compound & space group & functional & result \\
\hline
Sb4S3Te3 & #8 & rev-vdW-DF2 & volume of the unit cell 567.0 Å³; number of formula units Z 2 \\
Mn5As3 & P63/mcm & r2SCAN & volume of the unit cell (Z = 2) 262.7 Å³ \\